Computed values

[PBEsol] HfNi2P2 (P-3m1, No. 164): lowest optical phonon frequency at Γ (imaginary shown as negative) = 144.0 1/cm, orientation-averaged linear thermal expansion coefficient α_L(300 K) = 9.058 ppm/K, average Grüneisen parameter at 300 K = 1.826, heat capacity at constant pressure (300 K) = 113.90 J/(mol K), S_298.15 = 137.20 J/(mol K)
[PBEsol] MgCu2Ga (Fm-3m, No. 225): lowest optical phonon frequency at Γ (imaginary shown as negative) = 114.3 1/cm, orientation-averaged linear thermal expansion coefficient α_L(300 K) = 23.17 ppm/K, average Grüneisen parameter at 300 K = 2.515, heat capacity at constant pressure (300 K) = 99.36 J/(mol K), S_298.15 = 143.52 J/(mol K)
[r2SCAN] Hf3ZrN (Pm-3m, No. 221): lowest optical phonon frequency at Γ (imaginary shown as negative) = 109.5 1/cm, orientation-averaged linear thermal expansion coefficient α_L(300 K) = 6.314 ppm/K, average Grüneisen parameter at 300 K = 1.351, heat capacity at constant pressure (300 K) = 116.25 J/(mol K), S_298.15 = 168.90 J/(mol K)
[PBEsol] delafossite silver aluminium oxide (AgAlO2) (R-3m, No. 166), at 3 GPa: lowest optical phonon frequency at Γ (imaginary shown as negative) = 98.13 1/cm, orientation-averaged linear thermal expansion coefficient α_L(300 K) = 6.478 ppm/K, linear thermal expansion coefficient perpendicular to the c axis at 300 K = 8.324 ppm/K, average Grüneisen parameter at 300 K = 1.255, heat capacity at constant pressure (300 K) = 73.24 J/(mol K), S_298.15 = 69.32 J/(mol K)
[PET-OMAD-S (machine-learned potential)] Sc3Se (Cmcm): lowest optical phonon frequency at Γ (imaginary shown as negative) = 94.39 1/cm, orientation-averaged linear thermal expansion coefficient α_L(300 K) = 12.19 ppm/K, average Grüneisen parameter at 300 K = 1.271, heat capacity at constant pressure (300 K) = 95.48 J/(mol K), S_298.15 = 129.64 J/(mol K)
[PET-OMAD-S (machine-learned potential)] TiPtSi (F-43m, No. 216): lowest optical phonon frequency at Γ (imaginary shown as negative) = 254.2 1/cm, orientation-averaged linear thermal expansion coefficient α_L(300 K) = 6.391 ppm/K, average Grüneisen parameter at 300 K = 1.512, heat capacity at constant pressure (300 K) = 67.17 J/(mol K), S_298.15 = 80.10 J/(mol K)
[PBEsol] AgS2 (Pa-3, No. 205): lowest optical phonon frequency at Γ (imaginary shown as negative) = 65.29 1/cm, orientation-averaged linear thermal expansion coefficient α_L(300 K) = 13.39 ppm/K, average Grüneisen parameter at 300 K = 1.451, heat capacity at constant pressure (300 K) = 70.71 J/(mol K), S_298.15 = 103.05 J/(mol K)
[r2SCAN] BeGeAs2 (I-42d): lowest optical phonon frequency at Γ (imaginary shown as negative) = 106.2 1/cm, orientation-averaged linear thermal expansion coefficient α_L(300 K) = 5.854 ppm/K, average Grüneisen parameter at 300 K = 0.761, heat capacity at constant pressure (300 K) = 85.48 J/(mol K), S_298.15 = 103.52 J/(mol K)
[PET-OMAD-S (machine-learned potential)] LiPtGa2 (Fm-3m): lowest optical phonon frequency at Γ (imaginary shown as negative) = 137.7 1/cm, orientation-averaged linear thermal expansion coefficient α_L(300 K) = 15.90 ppm/K, average Grüneisen parameter at 300 K = 1.950, heat capacity at constant pressure (300 K) = 94.76 J/(mol K), S_298.15 = 136.80 J/(mol K)
[PET-OMAD-S (machine-learned potential)] CrB-type titanium monoboride (TiB): lowest optical phonon frequency at Γ (imaginary shown as negative) = 290.1 1/cm, orientation-averaged linear thermal expansion coefficient α_L(300 K) = 6.641 ppm/K, average Grüneisen parameter at 300 K = 1.298, heat capacity at constant pressure (300 K) = 35.94 J/(mol K), S_298.15 = 28.12 J/(mol K); vs expt.: TiB (Pnma): linear thermal expansion coefficient = 8.6 10⁻⁶/K, standard entropy = 30 J/(mol K) (298 K)
[r2SCAN] InAlPBi (P-4m2, No. 115): lowest optical phonon frequency at Γ (imaginary shown as negative) = 32.82 1/cm, orientation-averaged linear thermal expansion coefficient α_L(300 K) = 5.375 ppm/K, average Grüneisen parameter at 300 K = 0.666, heat capacity at constant pressure (300 K) = 92.20 J/(mol K), S_298.15 = 140.96 J/(mol K)
[r2SCAN] MgMoRh2 (P4/mmm, No. 123): lowest optical phonon frequency at Γ (imaginary shown as negative) = 134.8 1/cm, orientation-averaged linear thermal expansion coefficient α_L(300 K) = 11.68 ppm/K, average Grüneisen parameter at 300 K = 2.321, heat capacity at constant pressure (300 K) = 96.16 J/(mol K), S_298.15 = 122.00 J/(mol K)
[PET-OMAD-S (machine-learned potential)] Sc2InGaN4 (Cmmm, No. 65): lowest optical phonon frequency at Γ (imaginary shown as negative) = 96.83 1/cm, orientation-averaged linear thermal expansion coefficient α_L(300 K) = 10.10 ppm/K, average Grüneisen parameter at 300 K = 1.937, heat capacity at constant pressure (300 K) = 163.76 J/(mol K), S_298.15 = 162.00 J/(mol K)
[r2SCAN] MgLu3N (Pm-3m, No. 221): lowest optical phonon frequency at Γ (imaginary shown as negative) = 92.14 1/cm, orientation-averaged linear thermal expansion coefficient α_L(300 K) = 7.997 ppm/K, average Grüneisen parameter at 300 K = 1.147, heat capacity at constant pressure (300 K) = 117.80 J/(mol K), S_298.15 = 174.75 J/(mol K)
[PBEsol] Ca2PtAu (Fm-3m, No. 225): lowest optical phonon frequency at Γ (imaginary shown as negative) = 53.44 1/cm, orientation-averaged linear thermal expansion coefficient α_L(300 K) = 18.15 ppm/K, average Grüneisen parameter at 300 K = 1.973, heat capacity at constant pressure (300 K) = 100.72 J/(mol K), S_298.15 = 180.76 J/(mol K)
[PBEsol] HgCd2S2Se (I-4m2, No. 119): lowest optical phonon frequency at Γ (imaginary shown as negative) = 32.59 1/cm, orientation-averaged linear thermal expansion coefficient α_L(300 K) = 3.569 ppm/K, average Grüneisen parameter at 300 K = 0.413, heat capacity at constant pressure (300 K) = 141.60 J/(mol K), S_298.15 = 246.18 J/(mol K)
[PET-OMAD-S (machine-learned potential)] Sr3PCl3 (Pm-3m, No. 221): lowest optical phonon frequency at Γ (imaginary shown as negative) = 50.18 1/cm, orientation-averaged linear thermal expansion coefficient α_L(300 K) = 15.47 ppm/K, average Grüneisen parameter at 300 K = 1.271, heat capacity at constant pressure (300 K) = 170.73 J/(mol K), S_298.15 = 279.44 J/(mol K)
[r2SCAN] MoB2 (molybdenum diboride) (Pmmn, No. 59): lowest optical phonon frequency at Γ (imaginary shown as negative) = 227.0 1/cm, orientation-averaged linear thermal expansion coefficient α_L(300 K) = 4.241 ppm/K, average Grüneisen parameter at 300 K = 1.318, heat capacity at constant pressure (300 K) = 48.60 J/(mol K), S_298.15 = 35.97 J/(mol K); vs expt.: MoB2 (phase not stated): linear thermal expansion coefficient = 7.7 10⁻⁶/K
[PET-OMAD-S (machine-learned potential)] CoBi (P63/mmc): lowest optical phonon frequency at Γ (imaginary shown as negative) = 108.2 1/cm, orientation-averaged linear thermal expansion coefficient α_L(300 K) = 12.82 ppm/K, linear thermal expansion coefficient perpendicular to the c axis at 300 K = 18.98 ppm/K, linear expansion coefficient α_∥c at 300 K = 0.501 ppm/K, average Grüneisen parameter at 300 K = 1.994, heat capacity at constant pressure (300 K) = 49.00 J/(mol K)
[r2SCAN] B4PAs2Sb (Pmm2, No. 25): lowest optical phonon frequency at Γ (imaginary shown as negative) = 142.1 1/cm, orientation-averaged linear thermal expansion coefficient α_L(300 K) = 4.071 ppm/K, average Grüneisen parameter at 300 K = 0.838, heat capacity at constant pressure (300 K) = 135.92 J/(mol K), S_298.15 = 122.00 J/(mol K)
[PET-OMAD-S (machine-learned potential)] Cu6Ga2N (Fm-3m, No. 225): lowest optical phonon frequency at Γ (imaginary shown as negative) = 69.93 1/cm, orientation-averaged linear thermal expansion coefficient α_L(300 K) = 21.86 ppm/K, average Grüneisen parameter at 300 K = 2.712, heat capacity at constant pressure (300 K) = 220.05 J/(mol K), S_298.15 = 337.50 J/(mol K)
[PET-OMAD-S (machine-learned potential)] Be4CdTe5 (I-4m2, No. 119): lowest optical phonon frequency at Γ (imaginary shown as negative) = 43.06 1/cm, orientation-averaged linear thermal expansion coefficient α_L(300 K) = 6.851 ppm/K, average Grüneisen parameter at 300 K = 0.757, heat capacity at constant pressure (300 K) = 216.1 J/(mol K), S_298.15 = 315.9 J/(mol K)
[PBEsol] Ga4PAs2Sb (I-4, No. 82): lowest optical phonon frequency at Γ (imaginary shown as negative) = 70.10 1/cm, orientation-averaged linear thermal expansion coefficient α_L(300 K) = 5.691 ppm/K, average Grüneisen parameter at 300 K = 0.699, heat capacity at constant pressure (300 K) = 185.44 J/(mol K), S_298.15 = 262.48 J/(mol K)
[r2SCAN] AuCu3-type YTl3: lowest optical phonon frequency at Γ (imaginary shown as negative) = 58.11 1/cm, orientation-averaged linear thermal expansion coefficient α_L(300 K) = 20.99 ppm/K, average Grüneisen parameter at 300 K = 2.191, heat capacity at constant pressure (300 K) = 104.12 J/(mol K), S_298.15 = 215.24 J/(mol K)